Computed values

Ba2PdAu3Ge4 (P-4m2)
functional: r2SCAN
distance to the convex hull: 22 meV/atom
energy of cohesion: 3.96 eV per atom
Fermi-level density of states: 0.49 per eV per atom
band value of the electronic specific heat coefficient: 11.6 mJ/(mol K²)
mass density: 9.37 g/cm3
formation energy per atom including spin-orbit coupling: -0.575 eV per atom

Ag5Au2Al (No. 55)
functional: r2SCAN
distance to the convex hull: 32 meV/atom
energy of cohesion: 3.20 eV per atom
Fermi-level density of states: 0.25 per eV per atom
band value of the electronic specific heat coefficient: 4.72 mJ/(mol K²)
mass density: 11.72 g/cm3
formation energy per atom including spin-orbit coupling: -0.107 eV per atom

LiHoW2O8 (No. 13)
functional: r2SCAN
vibrational entropy S_vib at T = 50 K: 24 J/(mol K)
vibrational entropy S_vib at T = 100 K: 70 J/(mol K)
vibrational entropy S_vib at T = 200 K: 163 J/(mol K)
vibrational entropy S_vib at T = 298 K: 244 J/(mol K)
vibrational entropy S_vib at T = 600 K: 419 J/(mol K)
vibrational entropy S_vib at T = 1000 K: 563 J/(mol K)

palladium diphosphide (PdP2) (No. 15)
functional: r2SCAN
frequency of the lowest Γ-point optical mode (negative values denote imaginary frequencies): 122.4 cm-1
average linear thermal expansion coefficient at 300 K: 5.206 ppm/°C
mode-averaged Grüneisen parameter at T = 300 K: 0.819
heat capacity at 300 K under constant pressure: 63.27 J/(mol K)
entropy at 298.15 K: 68.25 J/(mol K)

MgV2Pd8 (No. 12)
functional: r2SCAN
distance to the convex hull: 40 meV/atom
energy of cohesion: 4.32 eV per atom
Fermi-level density of states: 0.76 per eV per atom
band value of the electronic specific heat coefficient: 19.8 mJ/(mol K²)
mass density: 9.93 g/cm3

BaTiN2 (No. 129)
functional: r2SCAN
frequency of the lowest Γ-point optical mode (negative values denote imaginary frequencies): 81.21 cm-1
average linear thermal expansion coefficient at 300 K: 8.291 ppm/°C
mode-averaged Grüneisen parameter at T = 300 K: 1.288
heat capacity at 300 K under constant pressure: 79.56 J/(mol K)
entropy at 298.15 K: 89.72 J/(mol K)

CoAlSi (P21/m), at 9 GPa
functional: PBEsol+DMFT
Sommerfeld coefficient γ: 3.993 mJ/(mol K²)

Ba2Ag2AsP (No. 187)
functional: r²SCAN+rVV10
heat capacity at constant volume (50 K): 73.2 J/(mol K)
heat capacity at constant volume (100 K): 117.0 J/(mol K)
heat capacity at constant volume (200 K): 139.8 J/(mol K)
heat capacity at constant volume (298 K): 145.2 J/(mol K)
heat capacity at constant volume (600 K): 148.2 J/(mol K)
heat capacity at constant volume (1000 K): 149.4 J/(mol K)

TiSSe (No. 156)
functional: PBEsol+DMFT
Sommerfeld coefficient γ: 0.756 mJ/(mol K²)

rock-salt holmium monotelluride (HoTe)
functional: r²SCAN+rVV10
remark: 4f levels left out
distance to the convex hull: 41 meV/atom
Fermi-level density of states: 0.53 per eV per atom
band value of the electronic specific heat coefficient: 2.48 mJ/(mol K²)
mass density: 8.65 g/cm3
formation energy per atom including spin-orbit coupling: -1.485 eV per atom

NbFePtPd (No. 119), fixed VFePtPd cell
functional: PBEsol+DMFT
Sommerfeld coefficient γ: 34.324 mJ/(mol K²)

La5ScSe6 (C2/m)
functional: r²SCAN+rVV10
distance to the convex hull: 40 meV/atom
energy of cohesion: 5.63 eV per atom
Fermi-level density of states: 0.64 per eV per atom
band value of the electronic specific heat coefficient: 18.0 mJ/(mol K²)
mass density: 6.28 g/cm3

Zn-substituted Fe3Sn2 (6 of 12 Fe sites)
functional: r2SCAN
remark: it fails the test of stability
reaction volume change ΔV/V0 (elements → compound): -5.56 %
formation enthalpy: 0.114 eV/atom
decomposition energy (compound minus competing phases): 0.11 eV/atom

Sc2Mg2Co (No. 139)
functional: r2SCAN
distance to the convex hull: 0.0 meV/atom
energy of cohesion: 3.43 eV per atom
Fermi-level density of states: 0.28 per eV per atom
band value of the electronic specific heat coefficient: 3.35 mJ/(mol K²)
mass density: 3.25 g/cm3

Ti2RhPtGa2 (No. 187)
functional: r2SCAN
distance to the convex hull: 27 meV/atom
energy of cohesion: 5.19 eV per atom
Fermi-level density of states: 0.62 per eV per atom
band value of the electronic specific heat coefficient: 8.76 mJ/(mol K²)
mass density: 9.86 g/cm3
formation energy per atom including spin-orbit coupling: -0.828 eV per atom

Ta4SiC2 (Cmcm)
functional: r2SCAN
distance to the convex hull: 65 meV/atom
energy of cohesion: 8.02 eV per atom
Fermi-level density of states: 0.30 per eV per atom
band value of the electronic specific heat coefficient: 4.97 mJ/(mol K²)
mass density: 13.71 g/cm3
formation energy per atom including spin-orbit coupling: -0.635 eV per atom